DFT results

| Crystal | Symmetry | Method | Result |
|---|---|---|---|
| Ta5W17GeSb | P4mm | r2SCAN meta-GGA | unit cell volume 393.6 Å³; number of atoms in the cell 24 |
| SnPbSi2O8 | Pm | MACE-MPA-0 (machine-learned potential) | unit-cell volume (Z = 1) 128.7 Å³ |
| Ni7AlGe2 | I4/mmm | BEEF-vdW | cell volume V 257.5 Å³; number of formula units Z 2; volume per atom 12.88 Å³ |
| ThSe2 | Pnma | r2SCAN meta-GGA | conventional cell volume (12 atoms) 309.6 Å³ |
| Mg2La2Pd | I4/mmm | r2SCAN+SOC | conventional cell volume 274.4 Å³; number of formula units Z 2 |
| Na2CdO2 | P21/c | HSE06 hybrid DFT | unit-cell volume (Z = 4) 288.2 Å³; volume per atom 14.41 Å³ |
| Mn3SiC | Cmcm | r2SCAN meta-GGA | unit-cell volume 218.0 Å³; number of atoms in the cell 20 |
| cubic CsCaBr3 | - | r2SCAN+rVV10 | unit-cell volume (Z = 1) 181.0 Å³ |
| AlI3O9 | P63 | DFT-LDA | volume of the unit cell (Z = 2) 333.9 Å³ |
| Zn2Ni2O5 | Cm | r2SCAN+U | unit cell volume 1418 Å³; number of formula units Z 16; volume per atom 9.850 Å³ |
| β-NaFeO2-type LiInS2 | - | GGA-PBE | cell volume (Z = 4) 374.9 Å³ |
| Cs2RbAg3P2 | R-3m | r2SCAN+rVV10 | conventional cell volume (hexagonal axes, Z = 3) 725.0 Å³; volume per atom 30.21 Å³ |
| Ta6IrRh | Pm-3 | MACE-MPA-0 (machine-learned potential) | unit cell volume 135.7 Å³; number of atoms in the cell 8; volume per atom 16.96 Å³ |
| CuAgSe3 | C2 | GGA-PBEsol | unit cell volume (Z = 4) 417.0 Å³ |
| Ca2FeAl2Si4BO16 | P-1 | r2SCAN+U | cell volume (52 atoms) 561.1 Å³ |
| Ba3SrPd4Te4 | C2 | r2SCAN meta-GGA | conventional cell volume 696.6 Å³; number of formula units Z 2; volume per atom 29.02 Å³ |
| Hf8Ru3Pd | P4/mmm | r2SCAN meta-GGA | unit-cell volume 223.8 Å³; number of formula units Z 1 |
| RbAlF2Cl2 | P4/mmm | DFT-LDA | cell volume 109.4 Å³; number of formula units Z 1 |
| ZrSnO4 | Cmmm | rigid-ion Morse (force field) | unit cell volume 148.6 Å³; number of formula units Z 2 |
| CuMoO4 | C2/c | r2SCAN+rVV10 | unit cell volume (24 atoms) 277.8 Å³ |
| Tl4Cr8O25 | Cm | r2SCAN+U | volume of the conventional unit cell 1166 Å³; number of formula units Z 2; volume per atom 15.76 Å³ |
| Mn2NiCdSb2 | R3m | GGA-PBEsol | volume of the conventional unit cell (hexagonal axes) 359.6 Å³; number of formula units Z 3 |
| Rb4Zn6Ga4SnSb12 | I-43m | r2SCAN meta-GGA | cell volume V (Z = 2) 1541 Å³ |
| Lu2Pt2Sn | P42/mnm | r2SCAN meta-GGA | volume of the conventional unit cell 415.8 Å³; number of atoms in the cell 20 |